Calculations on CsNaMg$_{2}$As$_{2}$ (P4mm) with PET-OMat-S (machine-learned potential) yield a unit cell volume of 178.8 Å³ and a number of formula units Z of 1.

Calculations on LiSbF$_{6}$ (R-3) with PBE yield a unit cell volume (hexagonal axes, Z = 3) of 353.3 Å³.